At the G0W0@r²SCAN (with r²SCAN's spin-orbit coupling added) level, cinnabar-type mercury selenide (No. 154) shows a calculated G0W0+SOC direct–fundamental gap difference of 0.05 eV. According to G0W0@r²SCAN (with r²SCAN's spin-orbit coupling added), PtGeSe (Pca21) has a calculated G0W0+SOC direct–fundamental gap difference of 0.44 eV.